Simulation summary

crystal, space group, functional, remark, magnetic moment [μB/formula unit]
CdSnGe2Te4, P4/mmm, r2SCAN+rVV10, -, 0.00
Na3AuPb4 intermetallic, "Pmmn, orthorhombic", r2SCAN+rVV10, -, 0.00
Y2Pt intermetallic, "Pnma, orthorhombic", r²SCAN, -, 0.00
NdGa3(BO3)4, R32, r2SCAN+rVV10, 4f moments left out, 0.00
tin oxide (Sn5O6), "P21/c, monoclinic", r2SCAN+rVV10, -, 0.00
cesium radium chloride (CsRaCl3), "Pnma, orthorhombic", r2SCAN+rVV10, -, 0.00
bismuth niobium oxide (BiNbO3), "P21, monoclinic", r2SCAN+rVV10, -, 0.00
calcium indium arsenide (Ca3In2As4), "Pnnm, orthorhombic", r2SCAN+rVV10, -, 0.00
Rb2TlLuF6, Fm-3m, r²SCAN, -, 0.00
Ni2SbTe2, P63/mmc, r²SCAN, -, 0.00
CePd2Al3 intermetallic, "P6/mmm, hexagonal", r²SCAN, -, 0.00
barium cobalt manganese oxide (Ba5Co4MnO14), "P21, monoclinic", r2SCAN+U, -, 7.00
CoPd2 intermetallic, "Immm, orthorhombic", rMS-RPBEl, -, 2.72
ZrIBr, "P31m, trigonal", r²SCAN, -, 0.00
IrCoGeSi, "Pmm2, orthorhombic", MS2, another spin order may be lower, 0.76
nickel gallium phosphide (Ni3GaP3), "Pmm2, orthorhombic", r2SCAN+rVV10, -, 0.00
bismuth molybdenum telluride (Bi2Mo3Te3), "P21/m, monoclinic", r2SCAN+rVV10, -, 0.00
Li4MgPdHg2 intermetallic, "I4/mmm, tetragonal", r²SCAN, -, 0.00
cesium magnesium tin telluride (Cs2MgSnTe4), "I-42m, tetragonal", r²SCAN, -, 0.00
cesium copper scandium selenide (CsCuScSe3), "Cmcm, orthorhombic", r2SCAN+rVV10, -, 0.00
GaSrAsO, "P63mc, hexagonal", r²SCAN, -, 0.00
KCa3GaAl2Ge3O14, P1, r2SCAN+rVV10, -, 0.00
CoPt3 intermetallic, "R-3m, rhombohedral", optB88-vdW, -, 2.79
Sr2Ba2P2O, "I4/mmm, tetragonal", r2SCAN+rVV10, -, 0.00